Simulation summary

* LiPdAl2 (space group Fm-3m): PBEsol cell volume V 222.8 Å³, number of atoms in the cell 16
* PbBrI (space group R3m): r²SCAN+rVV10 cell volume V (hexagonal axes) 348.3 Å³, number of atoms in the cell 9
* Zr2SbN2 (space group P63/mmc): r2SCAN cell volume V 168.7 Å³, number of atoms in the cell 10, volume per atom 16.87 Å³
* NaLi2AlF6 (space group I41/acd): PBE0 cell volume V (160 atoms) 1770 Å³